Sc4SeS2 in R-3m
functional: r2SCAN+rVV10
total spin moment per formula unit: 0.00 μB

Ac2ThTe4 in I-42d
functional: r2SCAN+rVV10
total spin moment per formula unit: 0.00 μB

Ta2Ir5Si in Pbam
functional: r2SCAN meta-GGA
total spin moment per formula unit: 0.00 μB

YCrMoN4 in Pmmn
functional: r2SCAN meta-GGA
total spin moment per formula unit: 0.00 μB